Simulation summary

We ran r2SCAN on CaMg(AsO4)F (C2/c, monoclinic) and found that its Vzz at the Ca nucleus is 4.82 ×10²¹ V/m², its EFG asymmetry parameter η at the Ca site is 0.27, its abs(CQ) for Ca is 4.75 MHz, its highest ν_NQR(Ca) is 1.01 MHz, its Vzz at the Mg nucleus is -1.30 ×10²¹ V/m² and its EFG asymmetry parameter η at the Mg site is 0.62.
We ran r2SCAN on Y6In2O (Fm-3m) and found that its imaginary part of the interband dielectric function at 0.5 eV is 26, its imaginary part of the interband dielectric function at 0.75 eV is 30, its imaginary part of the interband dielectric function at 1 eV is 26, its imaginary part of the interband dielectric function at 1.25 eV is 24, its imaginary part of the interband dielectric function at 1.5 eV is 28 and its imaginary part of the interband dielectric function at 2 eV is 17.
We ran r2SCAN on PbCl2-type thorium disulfide (Pnma, orthorhombic) and found that its rms displacement u_rms of Th along [100] at T = 298 K is 0.081 Å, its u_rms(Th) along b at 298 K is 0.083 Å, its rms thermal displacement of Th atoms parallel to c at 298 K is 0.085 Å, its rms displacement u_rms of S along [100] at T = 298 K is 0.087 Å, its u_rms(S) along b at 298 K is 0.094 Å and its rms thermal displacement of S atoms parallel to c at 298 K is 0.087 Å.
When amorphous 49.4SiO2·30.1CaO·11.4B2O3·9Al2O3 is calculated with r2SCAN+rVV10 (remark: a learned potential made the glass), the Cahill-Pohl lower limit to the thermal conductivity at 300 K is 1.0 W/m-K, the glass-limit thermal conductivity from Cahill's formula for T ≫ ΘD is 1.1 W/m-K, the longitudinal sound velocity is 5.49 km/s and the transverse sound velocity vt is 3.02 km/s.
When MgHf2Au3 (P4/mmm, tetragonal) (at p = 5 GPa) is calculated with PBEsol (remark: without LO-TO splitting), the highest optical phonon frequency at Γ is 262 cm-1.
We ran r2SCAN on Rb2CeO3 (C2/m, monoclinic) and found that its DOS effective mass md* of the conduction band is 36 m0, its NC (300 K) is 5.4e+21 cm^-3, its CB1–CB2 separation is 0.00 eV, its hole effective mass is 4.0 m0, its DOS effective mass m*_DOS (holes) is 3.7 m0 and its hole effective density of states (Nv) at 300 K is 1.8e+20 cm^-3.
We ran LAK on cubic cesium lead chloride (Pm-3m, cubic) and found that its incompressibility is 26 GPa. When CsPbCl3 (Pm-3m) is measured, the bulk modulus is 20.5 GPa (cubic perovskite, 323 K, adiabatic, from single-crystal constants, pulse ultrasonic elastic constants).
When MgVTeO6 (P-31c, trigonal) is calculated with r2SCAN, the net magnetization is 0.11 μB/atom.